- hexagonal Co (0001) contact to zinc-blende AlSb (110): r2SCAN+rVV10 with HSE06 band edges (remark: this method failed a lab check: a barrier's change between two metals on one substrate) Schottky barrier Φ_n 0.926 eV, Schottky barrier Φ_p 0.628 eV
- Fe2VTe4 in C2/m: r2SCAN E_form -0.24 eV per atom
- FeRu4Ir3 in Pmn2_1: r2SCAN N_3d(E_F) of Fe in states/(eV·Fe atom) 0.61, N_4d(E_F) of Ru in states/(eV·Ru atom) 0.79, N_5d(E_F) of Ir in states/(eV·Ir atom) 0.63
- CuZn2Ga in Cmcm: r2SCAN real permittivity ε′ at 633 nm -8.6, imaginary part of the dielectric constant at a wavelength of 633 nm 52
- LaPtAs(110) surface in I4_1md, film thickness 7.4 Å: PBEsol CBM depth below vacuum 3.57 eV
- ZnFeP2O7 in P-1, 300 K: r2SCAN+U median MFP of heat-carrying phonons 8.4 nm, median phonon group velocity (heat-carrying modes) 2.8 km s⁻¹, median lifetime of the phonons responsible for heat conduction 2.9 ps
- In15Sn4Bi in P4/mmm: r2SCAN imaginary part of the interband dielectric function at 3 eV 6.5, imaginary part of the interband dielectric function at 5 eV 1.3
- Ba5Pt2Sn in I4/mcm: r2SCAN (remark: metallic, and in good metals electrons carry most of the heat) B/G 2.66, longitudinal sound velocity 2.52 km s⁻¹, shear wave velocity 1.26 km s⁻¹, Debye sound velocity v_D 1.41 km s⁻¹, Θ_D 126 K, amorphous limit of the lattice thermal conductivity 0.25 W/m-K
- Ni2PdPt3 in P4/mmm: r2SCAN unscreened free-carrier plasma energy ħω_p 6.77 eV, smallest eigenvalue of the unscreened plasma frequency tensor 5.89 eV, lowest bulk plasmon energy 22.62 eV, −ε′/ε″ (633 nm) 0.81, opaque-surface solar absorptance α_sol 25 %, daylight transmittance of a 10 nm film 20 %
- Hf2ZrPtSe7Te in Pm: HSE06+D3(BJ) calculated E_gap 0.32 eV
- Ni3Au2In2(0001) surface in R-3m, film thickness 20.0 Å: r2SCAN density of states within about 0.2 eV of the Fermi energy 0.523 states/eV per atom
- Ge5SSe3Te in R3m, at 6 GPa: r2SCAN average volume per atom 21.1 Å^3/atom
- C3H2N2O3 in P2_1/c: r2SCAN+rVV10 K_0 21 GPa
- Cr2F5 in C2/c: r2SCAN+U K_0 48 GPa
- BaLaAlO4 in P2_1/m: HSE06 calculated E_gap 5.45 eV
- Fe2Pd6Al in Fmmm: r2SCAN modulus of rigidity (G) 42.7 GPa, Young modulus 118 GPa, Poisson coefficient 0.38, D_calc 10 g/cm^3, bulk modulus of elasticity 171 GPa, universal anisotropy index A^U 5.1
- Au3Sn2In in P-6m2: r2SCAN average volume per atom 23.1 Å^3/atom
- Sc6As2P3Te in C2/m: r2SCAN K_0 93 GPa
- BaAuIn2Sn in Imm2: r2SCAN absorption cross section per unit volume of a small sphere in water from 400 to 700 nm 16 μm²/μm³, absorption cross section per unit volume of a small sphere in water from 700 to 1350 nm 5.3 μm²/μm³
- S2O6I2F2 in P2_12_12_1: r2SCAN+rVV10 number of electrons in occupied 3p states per S atom 1.3, occupied S 3p band centre relative to the VBM -7.00 eV, number of electrons in occupied 5p states per I atom 4.3, occupied I 5p band centre relative to the VBM -1.88 eV, number of electrons in occupied 2p states per O atom 4.8, occupied O 2p band centre relative to the VBM -3.68 eV
- TiTaNb2 in P4/mmm: r2SCAN absorption cross section per unit volume of a small sphere in water from 400 to 700 nm 16 μm²/μm³, absorption cross section per unit volume of a small sphere in water from 700 to 1350 nm 3.7 μm²/μm³
- VRu4Ge3 in I4/mmm: SCAN E_form -0.34 eV per atom
- BaAu2P4 in Fddd, (010)-plane biaxial strain: +2%, cell clamped out of plane: r2SCAN energy relative to the unstrained structure 5.885 meV atom⁻¹, direction-averaged in-plane stress σ_ip (positive for tension) 1.930 GPa
- W5Ti3 in P-4m2: PBEsol K_0 235 GPa
- HgGa4Sb4Te in R3m, point defect F_Te, in the growth limit that most favours this defect: r2SCAN+rVV10 with HSE06 band edges formation energy with the Fermi level at midgap 0.90 eV
- In2TaNbO8 in P2: r2SCAN lowest optical-branch frequency at the BZ center (negative for an imaginary mode) 114.5 cm-1, average high-frequency dielectric constant 4.664, directionally averaged long-wavelength refractive index 2.160
- U2RuGa8 in P4/mmm: r2SCAN K_0 101 GPa
- MgHgSn2P4 in I-4: HSE06 calculated smallest direct gap 1.35 eV, calculated fundamental gap including spin–orbit effects 1.32 eV
- Ca2PdP in P2_1/m: r2SCAN real permittivity ε′ at 633 nm 9.1, imaginary part of the dielectric constant at a wavelength of 633 nm 12
- Y2IrCu2 in C2/c: r2SCAN average interband dielectric loss factor ε″ over the 800–2500 nm band 38
- PaCo3P in I4mm: r2SCAN DOS at E_F with SOC 0.54 per eV per atom
- Hf2PdTe3Se3 in R3: r2SCAN+rVV10 D_calc 7.404 g/cm^3, average nearest-neighbor distance 2.635 angstrom, unit cell dimension a 6.520 angstrom, c-axis length 19.80 angstrom, average distance from the Hf site to its 6 nearest neighbors 2.766 angstrom